Ba$_3$NiRu$_2$O$_9$ in P6$_3$/mmc, hexagonal, for T = 300 K by r2SCAN+U => a-axis κ$_{ph}$ within one 100 nm crystallite 2.9 W/mK, grain-interior phonon thermal conductivity parallel to b at 100 nm grain size 2.9 W/mK, c-axis lattice thermal conductivity of a single 100 nm grain 2.6 W/mK
Zn$_2$Hf$_2$GeO$_8$ in C2/m, monoclinic by MACE-MPA-0+D3(BJ) (machine-learned potential) => lowest optical-branch frequency at the BZ center (negative for an imaginary mode) 67.84 cm⁻¹
KNaNpCl6 in P-31c by r2SCAN+rVV10 => unsigned on-site spin magnetic moment (Np, w/ SOC) 2.72 μ_B, total spin magnetic moment with spin-orbit coupling 2.87 μB per formula unit
Ba$_3$AlF$_9$ in Pnma, orthorhombic, yttrium-for-barium substitution, Wyckoff position 4c at (0.17, 0.25, 0.54), growth conditions giving the defect its lowest formation energy by r2SCAN with HSE06 band edges (remark: further charges may be stable) => defect formation energy E^f for a mid-gap Fermi level -1.15 eV
CSi$_5$ in P3m1, trigonal by LAK => density of states within about 0.4 eV of the Fermi energy 0.055 states/eV per atom
β-Al1.5In0.25Ga0.25O3/β-Al0.75Ga1.25O3 on β-Ga2O3(−201) by a dielectric-dependent hybrid + SOC (remark: this method failed a lab check: barrier for holes) => valence-band edge of β-Al$_{1.5}$In$_{0.25}$Ga$_{0.25}$O$_3$ above that of β-Al$_{0.75}$Ga$_{1.25}$O$_3$ -0.078 eV
Zn$_2$SiSe$_4$ in I-42m, tetragonal by r2SCAN => volume 24 Å³ per atom
Pm2GaSbO7 in Imma by r2SCAN => a-axis electron effective mass 0.35 m_e, c-axis electron effective mass 0.38 m_e, m$_e$*[010] 0.39 m_e
La$_3$Pt$_4$In$_7$ in C2/m, monoclinic by r2SCAN => E$_{form}$ -0.9 eV atom⁻¹
Gd2CuO4 in Cmce, at 600 K by r2SCAN => median free path of the heat carriers 5.9 nm, median speed of heat-carrying phonons 2.8 km/s, median τ$_{ph}$ (heat carriers) 2.2 ps
CaCdPH in R-3m, rhombohedral by rev-vdW-DF2 => Debye temperature from elastic constants 363.2 K
Co$_3$InSn$_5$ in C2/m, monoclinic by r2SCAN => occupation n_3d per Co atom 8.0, centroid of the occupied Co 3d PDOS (E$_F$ = 0) -1.96 eV, occupation n_5s per In atom 1.4, centroid of the occupied In 5s PDOS (E$_F$ = 0) -5.05 eV, occupation n_5p per In atom 1.9, centroid of the occupied In 5p PDOS (E$_F$ = 0) -3.26 eV
Cs$_2$HgGeTe$_4$ in Fddd, orthorhombic by r2SCAN+rVV10 => shear elastic modulus 6 GPa, elastic modulus (E) 15 GPa
GaRhS3 in Pnma by r2SCAN => hole effective mass along the c axis 0.97 m_e, hole effective mass along a 1.6 m_e, hole mass along the b-axis 1.8 m_e
thorium monoantimonide in Pm-3m, cubic by r2SCAN => calculated density 10.09 g/cm^3, formation energy ΔE$_{cp}$ relative to the most competing phases 164 meV/atom, cohesive energy per atom 5.18 eV atom⁻¹, DOS at E$_F$ 0.50 per eV per atom
C$_6$H$_8$CdI$_2$N$_4$ in C2/c, monoclinic by HSE06 => calculated minimum direct band gap 4.59 eV, calculated SOC-corrected band gap 4.35 eV, calculated E$_g$^dir (with SOC) 4.51 eV
tin monotelluride in Pnma, orthorhombic, temperature: 600, bands: hse06, carriers: electrons, doping: 19 by phonons at Γ and the response to a field (r2SCAN+rVV10) => static dielectric constant used in AMSET 38.1, effective PO phonon energy ħω_PO 17 meV
Y$_7$SiS$_5$ in Cmcm, orthorhombic by r2SCAN => E$_{form}$ -1.9 eV atom⁻¹
MgHgTeSe in Cm, monoclinic by LDA => hole eff. mass (directional harmonic avg.) 0.215 m_e, mixing energy relative to MgHgSe$_2$ and MgHgTe$_2$ in the Cm structure -10.83 meV/atom
KPaUO$_6$ in Imma, orthorhombic by r2SCAN => electric field gradient V$_{zz}$ at K -1.24 ×10²¹ V/m², η$_Q$(K) 0.70, size of the K NMR quadrupolar coupling C$_Q$ 1.81 MHz, highest-frequency K NQR line 0.977 MHz, electric field gradient V$_{zz}$ at Pa -18.1 ×10²¹ V/m², η$_Q$(Pa) 0.40
Nb3PoBr7 in P3m1 by r2SCAN+rVV10 => hole effective mass in the ab plane 14 m_e, hole effective mass along the c axis 5.2 m_e
CsKMnF$_4$ in I4mm, tetragonal by r2SCAN+U => net magnetization 0.0 μB/atom
Nb$_3$Ru$_4$Ga in R-3m, rhombohedral by r2SCAN => magnetic polarization J 0.039 T, spin polarisation at the Fermi level 52 %
HfIr$_2$Cu in I4/mmm, tetragonal by r2SCAN => calculated density 17.24 g/cm^3, average nearest-neighbor distance 2.738 Å, unit-cell edge length a 4.039 Å, c lattice constant 7.398 Å, Hf-site bond length averaged over the 12 nearest neighbours 2.778 Å
Ca$_2$Au$_3$Ga in Pmm2, orthorhombic by r2SCAN => absorptive part of the interband relative permittivity at 3 eV 6.9, absorptive part of the interband relative permittivity at 5 eV 5.4
Cs2Zn(SO4)2·6H2O in P21/c by r2SCAN + SOC => valence-band spin splitting Δ$_v$ 0.00 meV, spin-splitting coefficient α$_{VB}$ 0.00 eV Å, conduction-electron spin splitting 0.00 meV, conduction-band spin-splitting coefficient α 0.00 eV Å
AuSeO$_3$ in P-1, triclinic, for T = 300 K by r2SCAN+rVV10 => a-axis κ$_{ph}$ within one 100 nm crystallite 3.8 W/mK, grain-interior phonon thermal conductivity parallel to b at 100 nm grain size 1.3 W/mK, c-axis lattice thermal conductivity of a single 100 nm grain 2.7 W/mK
tetragonal Nb$_5$Ge$_3$ by revPBE+D3 => volume 16 Å³ per atom
InGa$_2$PSb$_2$ in I-4m2, tetragonal, lattice parameters set to InGa$_2$PAs$_2$ values by HSE06 => calculated band-gap energy 0.8 eV
Na2MnInSe4 in P2/m by HSE06 => calculated single-spin-channel band gap 1.65 eV
C4H12N2NiO6S2 in P21/c by r2SCAN+rVV10 => conduction-band effective mass 31.00 m_e
maricite-type AgMgVO$_4$, vacancy on the magnesium sublattice by r2SCAN with HSE06 band edges (remark: further charges may be stable) => number of unpaired electrons per defect of charge -1 1, number of unpaired electrons per defect of charge -2 0.00